Simulation summary

formula	space group	theory	remark	result
orthorhombic SrTi2O4	Cmcm, #63	r2SCAN	-	cell volume (28 atoms) 319.8 Å³; volume per atom 11.42 Å³
C12H12Br4CuN2	P-1	r2SCAN+rVV10	-	cell volume 371.4 Å³; number of formula units Z 1; volume per atom 11.98 Å³
CaBiOCl3	Cmmm	r2SCAN+rVV10	-	cell volume 567.4 Å³; number of atoms in the cell 24
P2O2Cl2F2	P21/m	r2SCAN+D4	-	cell volume (16 atoms) 312.3 Å³; volume per atom 19.52 Å³
tephroite (Mn2SiO4)	-	r2SCAN+U	-	cell volume (28 atoms) 325.6 Å³
monoclinic Cd3BiClI2	Pm, #6	r2SCAN	-	cell volume 273.7 Å³; number of atoms in the cell 7
In2PAs	P3m1	PBE	-	cell volume 336.2 Å³; number of formula units Z 3
orthorhombic GdThAsO2	Cmce, #64	r2SCAN	-	cell volume 741.6 Å³; number of atoms in the cell 40
TiNbCN	R3m	PET-OMat-S (machine-learned potential)	-	cell volume (hexagonal axes) 127.3 Å³; number of atoms in the cell 12; volume per atom 10.61 Å³
tetragonal NaZnBi	P4/nmm, #129	LDA	-	cell volume (6 atoms) 143.1 Å³
trigonal CoNi2Sn3	P-3m1, #164	r2SCAN	-	cell volume (Z = 1) 92.73 Å³
MnRu5Si4	P4/mmm	HSE06	not the ground state	cell volume 125.8 Å³; number of atoms in the cell 10; volume per atom 12.58 Å³